Within LDA, tetragonal PtNiMo2Ti8 in #139 (remark: doubtful: it includes the strain energy of another functional's geometry) is found to have a ΔHf of -0.3 eV/atom.
Experimentally, InSe (R3m) has a formation enthalpy of -118 kJ/mol (rhombohedral, 298 K). Within PET-MAD (a learned potential that was trained on r2SCAN), at its own relaxed structure and not DFT's, gamma-indium(II) selenide is found to have a ΔHf of -0.7 eV/atom.
Within r2SCAN+rVV10, monoclinic C14H12O2Se in #15 is found to have a ΔHf of -0.1 eV/atom.
La7SbAs5 in Cmcm was studied in r2SCAN+rVV10, where its ΔHf equals -1.7 eV/atom.
Within r2SCAN+rVV10, rhombohedral PuY3Li3Se8 in #166 is found to have a ΔHf of -1.9 eV/atom.
Within r2SCAN, trigonal Cu2K3Cl9 in #164 is found to have a ΔHf of -1.3 eV/atom.
Within PBEsol, HgZn3STe3 in R3m is found to have a ΔHf of -0.4 eV/atom.
Within WC, LaAgCdP2 in P3m1 (remark: doubtful: it includes the strain energy of another functional's geometry) is found to have a ΔHf of -0.7 eV/atom.
TiZrW2Si2 in I4mm was studied in N12, where its ΔHf equals -0.7 eV/atom.
HfTaN2 in P-3m1 was studied in LDA (remark: doubtful: it includes the strain energy of another functional's geometry), where its ΔHf equals -1.5 eV/atom.
monoclinic Zr2Hf2S5Te3 in #6 was studied in rVV10, where its ΔHf equals -1.3 eV/atom.
tetragonal ZnRb2Cl2Br2 in #139 was studied in LDA, where its ΔHf equals -1.8 eV/atom.